First-principles data

- Y2Ir7 [R-3m]: r2SCAN theoretical E_gap 0.0 eV
- Mg4 Nb1 O1 S4 [Cm]: r2SCAN theoretical E_gap 0.0 eV
- N3 Zn1 Zr4 [P63/mmc]: HSE06 theoretical E_gap 0.0 eV
- calcium tantalum oxynitride [I4/mcm]: HSE06 theoretical E_gap 2.3 eV; vs measured: CaTaO2N (Pnma): optical gap = 2.4 eV (powder, diffuse reflectance onset)
- C5H8Cu2N4 [Pna21]: HSE06 theoretical E_gap 3.7 eV
- O6 Os1 Rb2 Y1 [Fm-3m]: r2SCAN theoretical E_gap 0.0 eV
- Bi3 O6 Y1 [R-3]: HSE06 theoretical E_gap 3.3 eV
- In5 Zn2 Zr4 [P2/m]: r2SCAN+SOC theoretical E_gap 0.0 eV
- Y4HfCN4 [I4/m]: PBEsol theoretical E_gap 0.0 eV
- Ag1 Br9 Mn2 Tl3 [P-3m1]: HSE06 theoretical E_gap 0.0 eV
- RbPt2S3 [R-3m]: HSE06 theoretical E_gap 2.2 eV
- Li5 P1 S1 [P4/mmm]: PBEsol theoretical E_gap 1.4 eV
- La2NiPt0.5Mn0.5O6 [P21/c], random alloy: HSE06 theoretical E_gap 2.9 eV
- Hf1 S2 Te2 V1 [P2/m]: LDA theoretical E_gap 0.0 eV
- K2V3Br8 [C2/m]: HSE06 theoretical E_gap 4.0 eV
- Na1 Pr1 S2 [R-3m]: HSE06 (remark: 4f levels left out) theoretical E_gap 3.0 eV
- β-moly disilicide [P6222]: HSE06 theoretical E_gap 0.5 eV
- Sr2N2F [C2/c]: HSE06 theoretical E_gap 0.8 eV
- TlF [P4/nmm], at 1 GPa: HSE06 theoretical E_gap 3.5 eV
- indium monophosphide, (100) film, thickness t ≈ 14 Å: HSE06 theoretical E_gap 1.8 eV
- Bi1 Ga1 O6 Sr3 [P21/c]: HSE06 theoretical E_gap 3.5 eV
- O6 Pb1 Sr1 Ti2 [Amm2]: HSE06 theoretical E_gap 3.0 eV; vs measured: Pb0.5Sr0.5TiO3 (alloy): optical gap = 3.55 eV (film)
- As1 In4 P2 Sb1 [I-4]: evGW0@r2SCAN theoretical E_gap 0.7 eV
- BiInSb2Se6 [R3m]: r2SCAN+D3(BJ) theoretical E_gap 0.5 eV
- Ce2 Hf1 Li3 S6 [C2/m]: r2SCAN theoretical E_gap 0.0 eV
- Al1 Ga1 Rh2 [R-3m], SL with (m, n) = (2, 2): PBEsol theoretical E_gap 0.0 eV
- ScPtCuIn [F-43m], on the lattice of ScPtPdIn: PBEsol theoretical E_gap 0.0 eV
- Fr4 O5 Rh1 [I4]: HSE06 theoretical E_gap 2.1 eV
- Ag2 Cu1 Pt3 [P-3m1], uniaxial strain ε = -1% along [11-20]: HSE06 theoretical E_gap 0.0 eV
- Ge1 Mg1 Ru2 [Fm-3m]: r2SCAN theoretical E_gap 0.0 eV
- Au2 Na2 Pu1 Se4 [C2/m]: HSE06 theoretical E_gap 0.0 eV
- CaMg3Ta2N6 [P1]: PBEsol theoretical E_gap 3.0 eV